Computed values

Within r2SCAN with HSE06 band edges, a native O interstitial in O5SSn2 (space group P-421c) (defect formation energy minimized over growth conditions) is found to have a formation energy (EF = Eg/2) of 1.13 eV. Within r2SCAN+rVV10 with HSE06 band edges, a missing Se atom in Ga4Sb2SeSn (space group I-42m) (defect formation energy minimized over growth conditions) is found to have a formation energy (EF = Eg/2) of 1.93 eV. Within r2SCAN with HSE06 band edges, F on the S site in BBaBiS4 (space group C2/m) (Wyckoff position 8j (0.14, 0.25, 0.57), chemical potential limit giving the lowest defect formation energy) is found to have a formation energy (EF = Eg/2) of 0.10 eV. Within r2SCAN with HSE06 band edges, Fe on the Sn site in gamma-N4Sn3 (16d (0.5, 0.5, 0.5), μi fixed by the compound's decomposition products) (remark: further charges may be stable) is found to have a formation energy (EF = Eg/2) of 1.31 eV. A missing O atom in Ba2LaNbO6 (space group C2/m) (Wyckoff position 4i (0.27, 0, 0.2), at the chemical potential limit that most favours the defect) was studied in r2SCAN with HSE06 band edges (remark: further charges may be stable), where its formation energy (EF = Eg/2) equals -1.96 eV. A missing Mg atom in Mg2N3V (space group Cmc21) (defect formation energy minimized over growth conditions) was studied in r2SCAN with HSE06 band edges, where its formation energy (EF = Eg/2) equals 4.47 eV. Within r2SCAN+rVV10 with HSE06 band edges, Si on the Sb site in CuS3Sb (space group R-3) (defect formation energy minimized over growth conditions) (remark: further charges may be stable) is found to have a formation energy (EF = Eg/2) of 1.32 eV. Antisite S on the As sublattice in AsCdGaS (space group R3m) (defect formation energy minimized over growth conditions) was studied in r2SCAN with HSE06 band edges, where its formation energy (EF = Eg/2) equals 0.23 eV. Within r2SCAN with HSE06 band edges, Al on Ge's site in chalcopyrite CdGeP2 (space group I-42d) (in the growth that favours it most) is found to have a formation energy (EF = Eg/2) of 0.10 eV. Within r2SCAN with HSE06 band edges, a missing Cu atom in Al2Cu2SSe3 (space group C2) (defect formation energy minimized over growth conditions) is found to have a formation energy (EF = Eg/2) of -0.47 eV. Interstitial H in AgSe2Tm (space group P212121) (defect formation energy minimized over growth conditions) was studied in r2SCAN with HSE06 band edges, where its formation energy (EF = Eg/2) equals 1.77 eV. Within r2SCAN with HSE06 band edges, a native Zn interstitial in alpha-O7V2Zn2 (space group C2/c) (defect formation energy minimized over growth conditions) (remark: further charges may be stable) is found to have a formation energy (EF = Eg/2) of -0.32 eV.